Within SevenNet-0 (machine-learned potential), aluminium antimonate (P3121) is found to have a unit cell volume (18 atoms) of 291.8 Å³.

MgPd2 (Pnma) was studied in r²SCAN+rVV10, where its unit cell volume equals 181.1 Å³ and its number of formula units Z equals 4.

CuPt (P4/nmm) was studied in HSE06, where its unit cell volume (4 atoms) equals 54.19 Å³.

ScPt6Ag (P4/mmm) was studied in r²SCAN+SOC, where its unit cell volume (8 atoms) equals 125.5 Å³ and its volume per atom equals 15.68 Å³.

CdNbPt2 (P4/mmm) was studied in vdW-DF-C09, where its unit cell volume (Z = 1) equals 65.64 Å³.

GaAl2PAs2 (Cm) was studied in PET-OMat-S (machine-learned potential), where its unit cell volume equals 271.8 Å³, its number of atoms in the cell equals 12 and its volume per atom equals 22.65 Å³.

BGe2P (I-42d) was studied in HSE06, where its unit cell volume (16 atoms) equals 267.7 Å³.

Cu2HgSnS4 (Pmn21) was studied in r²SCAN, where its unit cell volume equals 341.3 Å³ and its number of atoms in the cell equals 16.

Sc3Rh4Si4 (Immm) was studied in r²SCAN, where its unit cell volume equals 341.7 Å³ and its number of formula units Z equals 2.

Within MACE-MPA-0 (machine-learned potential), Nb2W5 (R-3m) is found to have a unit cell volume (hexagonal axes) of 348.7 Å³, a number of formula units Z of 3 and a volume per atom of 16.61 Å³.

BaPt (P63/mmc) was studied in PBEsol, where its unit cell volume (Z = 2) equals 116.9 Å³.

NbMo7C4 (P3m1) was studied in r²SCAN, where its unit cell volume (12 atoms) equals 152.0 Å³.

Within GFN1-xTB (tight binding), Sn7Ge4Si (P3m1) is found to have a unit cell volume of 350.7 Å³, a number of atoms in the cell of 12 and a volume per atom of 29.23 Å³.

tungsten trisulphide (P4/mbm) was studied in PBEsol, where its unit cell volume equals 504.3 Å³ and its number of atoms in the cell equals 16.

Cd5S2Se3 (I-4m2) was studied in HSE06, where its unit cell volume equals 550.8 Å³, its number of formula units Z equals 2 and its volume per atom equals 27.54 Å³.

Ac2MgHfSe6 (P21/c) was studied in r²SCAN+rVV10, where its unit cell volume equals 533.0 Å³, its number of atoms in the cell equals 20 and its volume per atom equals 26.65 Å³.